compound, space group, functional, result
Ag₈Cu, P1̄, r²SCAN, cell volume V (Z = 1) 150.1 Å³; volume per atom 16.68 Å³
BiS2, C2/m, optB86b-vdW, cell volume V (24 atoms) 572.6 Å³
MgBeSe₂, P3m1, r²SCAN, cell volume V (Z = 1) 86.40 Å³
Ba₂ZrSnO₆, Fm3̄m, GGA-PBEsol, cell volume V (Z = 4) 572.0 Å³
SrZn₃(CO₃)₄, R32, r²SCAN, cell volume V (hexagonal axes) 633.0 Å³; number of atoms in the cell 60
HfIrSi, Pnma, r²SCAN, cell volume V (Z = 4) 188.2 Å³
Pt₈Cd, I4/mmm, r²SCAN, cell volume V (Z = 2) 282.1 Å³; volume per atom 15.67 Å³
Zr₄CuZnGa₂, R3̄m, r²SCAN, cell volume V (hexagonal axes) 439.1 Å³; number of atoms in the cell 24
CaSnSeS, I-4m2, HSE, cell volume V 405.8 Å³; number of formula units Z 4; volume per atom 25.36 Å³
Ta₅Au₃, P4/mmm, DFT-LDA, cell volume V (Z = 1) 134.3 Å³
weberite-type Y₃TaO₇, C222₁, GGA-PBEsol, cell volume V 575.9 Å³; number of formula units Z 4
CdCuO₂, R3m, GGA-PBE, cell volume V (hexagonal axes) 170.1 Å³; number of formula units Z 3